DFT results

WMoSeS₃ (space group P3m1), holes / HSE06 with spin–orbit coupling / S at carrier concentration 1e+18 cm⁻³ and T = 900 K: 605 μV/K / S at carrier concentration 1e+19 cm⁻³ and T = 900 K: 435 μV/K / S at carrier concentration 1e+20 cm⁻³ and T = 900 K: 244 μV/K / S at carrier concentration 1e+21 cm⁻³ and T = 900 K: 102 μV/K
zirconium titanium nickel silicide (ZrTiNi₂Si₂) (space group R3m) / LDA / mean atomic volume: 14.6 Å³/atom
Sc₃GeSe₂ (space group Immm) / r²SCAN / pressure dependence ∂νi/∂P of the highest-frequency vibration: 4.4 cm-1/GPa / mode Grüneisen parameter of the highest-frequency phonon: 1.44 / lowest mode Grüneisen constant from 50 cm-1 upwards: 0.1 / modulus of volume elasticity: 83 GPa
BaNi2As2 (space group C2/c) / r²SCAN / volume-normalised absorption cross-section of a small spherical particle in water over 400–700 nm: 26 μm²/μm³ / volume-normalised absorption cross-section of a small spherical particle in water over 700–1350 nm: 8.2 μm²/μm³
TiVO4 (space group Pmn21) / r2SCAN+U / dNN(V–O): 1.73 Å / dNN(Ti–O): 1.90 Å
Ti₃NbMoAl intermetallic (space group I4/mmm) / PET-MAD-S 1.6 (machine-learned potential) / mean atomic volume: 16.6 Å³/atom
Ag4SnTe5 (space group I4/m) / r2SCAN+rVV10 / theoretical band-gap energy: 0.00 eV
Pca2₁ ZrO₂(100) with an I4₁/a BaMoO₄(101) overlayer / r2SCAN+rVV10 with HSE06 band edges / VBO (BaMoO₄ − ZrO₂): -0.19 eV / CBO (BaMoO₄ − ZrO₂): -0.16 eV